Simulation summary

rutile titanium(IV) oxide (P42/mnm) by GFN1-xTB (tight binding) -> unit-cell volume 55.60 Å³, number of atoms in the cell 6, volume per atom 9.266 Å³
trigonal Nb2S3Se (P3m1) by GFN1-xTB (tight binding) -> unit-cell volume 98.94 Å³, number of formula units Z 1
elemental silicon-III by LDA -> unit cell volume 284.5 Å³, number of atoms in the cell 16
ScTiTaMoC4 (P63mc) by r2SCAN -> volume of the unit cell 174.6 Å³, number of atoms in the cell 16
tetragonal TiCoIrSn (I-4m2) by r²SCAN+rVV10 -> unit cell volume 117.1 Å³, number of atoms in the cell 8
tetragonal BaSr3Ti4O12 (P4/mmm) by r2SCAN -> unit-cell volume 242.6 Å³, number of atoms in the cell 20
hexagonal PuNiGa (P-62m) by r2SCAN -> volume of the unit cell 158.0 Å³, number of formula units Z 3
monoclinic ScY2AlN4 (P2/m) by PBEsol -> volume of the conventional unit cell (8 atoms) 96.62 Å³
Al2NiAg (R3m) by EAM (force field) (remark: doubtful: it relaxed to a cell whose proportions differ from the given one's by over 8%) -> unit cell volume (hexagonal axes) 186.1 Å³, number of formula units Z 3, volume per atom 15.51 Å³
β-HfB2O5 by vdW-DF2 -> conventional cell volume (Z = 4) 287.7 Å³
cubic LaAg (Pm-3m) by PBEsol -> volume of the conventional unit cell (Z = 1) 52.88 Å³, volume per atom 26.44 Å³
rhombohedral PbBrI (R3m) by rev-vdW-DF2 -> unit-cell volume (hexagonal axes) 351.3 Å³, number of atoms in the cell 9
tetragonal YMgPdGe2 (I-4m2) by r2SCAN -> cell volume V (10 atoms) 188.3 Å³
tetragonal MgTaBi (P4/nmm) by r2SCAN -> volume of the unit cell 134.3 Å³, number of atoms in the cell 6, volume per atom 22.39 Å³
tetragonal RbCl2F (P4/mmm) by r2SCAN -> cell volume (4 atoms) 107.8 Å³
cubic perovskite barium lithium fluoride by r2SCAN -> unit cell volume (Z = 1) 63.15 Å³